DFT results

Crystal; Symmetry; Case; Theory; Result
cadmium indium tin phosphide CdIn2SnP4; No. 82; temperature: 300; r2SCAN+rVV10; c-axis lattice thermal conductivity at 300 K from the Boltzmann transport equation with r2SCAN 24.21 W/(m·K)
C3H7N2NaO5; No. 19; -; r2SCAN+rVV10; formation energy per atom -0.67 eV atom⁻¹